Calculated properties

formula	space group	case	method	remark	result
SiSe2	P21/c	-	r2SCAN+rVV10	-	electron effective mass me* at 37° from c 1.1 m0; effective mass of electrons at an angle of 37° to the normal of the (100) plane 1.6 m0; electron effective mass me* along the b direction 1.7 m0
ordered InP0.5Sb0.5	Cm	-	HISS	-	calculated Eg 0.8 eV
Na4SrLa3Ta2V6O24	R32	double counting: following, bands: r2scan, kelvin: 600	r2SCAN+DMFT at 600 K	-	share of the density of states projected onto magnetic ions at the poorer gap edge in dynamical mean-field theory (0 if there is no gap or a wide band sets it) 0.00 %
ordered Rb0.5Li1.5S	C2/m	-	r²SCAN	-	minimum lithium–sulfur bond distance d_min 2.28 Å; minimum rubidium–sulfur bond distance d_min 3.43 Å
Cs6OBr3	R-3c	-	r2SCAN+rVV10	-	number of electrons per f.u. not assigned to any atom 0.37
CaAuF4	I4/mcm	-	r²SCAN	-	ratio of bulk modulus to shear modulus 2.68; speed of sound (longitudinal) 4.48 km/s; transverse sound velocity 2.23 km/s; mean sound velocity vm 2.51 km/s; Debye characteristic temperature 309 K; minimum lattice contribution to the thermal conductivity 0.85 W/(m K)
NaLa2(CO3)3F	P-6m2	-	r²SCAN	-	energy separation ΔE to the next valence band 1.09 eV
Cc Cu2SiSe3(010) on Pnnm CaBr2(010)	-	-	r2SCAN+rVV10	-	work of separation per unit area 0.218 J m⁻²; minimum interfacial distance 2.33 Å; interface dipole (ID) -0.0569 eV
Mo3Cu	P2/m	-	EAM (force field)	-	minimum optical phonon frequency ω_min at the Γ point (imaginary modes negative) 122.9 cm-1
CaAu11Al	C2/m	-	r²SCAN	-	optical dielectric constant (real part, 633 nm) -14; imaginary part of the dielectric function at 633 nm 13
BeCu3S4	P-43m	-	HSE	-	average volume per atom 17 Å³ per atom
ZrMn4Si2	P42/mnm	-	r²SCAN	-	mean imaginary part of the interband dielectric function from 800 to 2500 nm 37
Ba2S3	C2/m	-	r2SCAN+rVV10	-	average volume per atom 30 Å³ per atom
MoH5C9O3F3	P1	-	r2SCAN+rVV10	-	calculated smallest valence-to-conduction band separation at the same k-point 3.29 eV
Ti6CoTe2	P-62m	-	r²SCAN	-	electronic density of states at the Fermi level N(EF) 0.77 per eV per atom
Be4CdTe5	I-4m2	-	HISS	-	c13 40.92 GPa; c33 99.52 GPa; c44 41.69 GPa; VRH Poisson's ratio 0.247; longitudinal wave velocity of the polycrystalline aggregate 4.446 km/s; shear sound speed (polycrystalline) 2.577 km/s
Ni3S2	R32	-	r²SCAN	-	plasma frequency along the a axis 3.1 eV; ωp (E ∥ c) 3.2 eV
In7Ge3	P2_1/m	-	r²SCAN	-	ΔHf 0.0 eV per atom
CaLa12In3	P4/mmm	-	r²SCAN	-	electronic density of states at the Fermi level N(EF) 1.27 per eV per atom
Ca2MnRh3Ge4	P-4m2	-	r²SCAN	metallic, and in good metals electrons carry most of the heat	ratio of bulk modulus to shear modulus 3.47; speed of sound (longitudinal) 4.72 km/s; transverse sound velocity 2.15 km/s; mean sound velocity vm 2.43 km/s; Debye characteristic temperature 275 K; minimum lattice contribution to the thermal conductivity 0.73 W/(m K)
Fe13Ge3	Pm-3m	-	r²SCAN	-	root-mean-square displacement of Fe along one axis at 0 K 0.042 Å; root-mean-square displacement of Ge along one axis at 0 K 0.043 Å
KNa2P	Fm-3m	temperature: 300	Boltzmann equation in PET-MAD, on a structure that the potential relaxed and DFT didn't	-	MLIP-BTE ⟨κ_lat⟩ at 300 K 1.20 W/(m K); MLIP-BTE lattice thermal conductivity κL in the best-conducting direction at 300 K 1.20 W/(m K); phonon thermal conductivity κph in the direction where it is lowest, from the Boltzmann equation with an ML potential at 300 K 1.20 W/(m K); max-to-min anisotropy ratio of the phonon thermal conductivity at 300 K from BTE calculations with a machine-learned force field 1.00; average lattice thermal conductivity without isotope scattering at 300 K from the Boltzmann transport equation with a machine-learned interatomic potential 1.20 W/(m K); phonon ⟨Γ/ω⟩ at 300 K (MLIP, BTE) 5.89 %
Li3BaSr2BiSb2	Amm2	-	HSE	-	calculated Eg 1.4 eV
Zr2ON2	P1	-	r²SCAN	-	elastic stiffness constant C11 346 GPa; elastic stiffness constant C12 140 GPa; elastic stiffness constant C13 144 GPa; elastic stiffness constant C22 346 GPa; elastic stiffness constant C23 148 GPa; elastic stiffness constant C33 349 GPa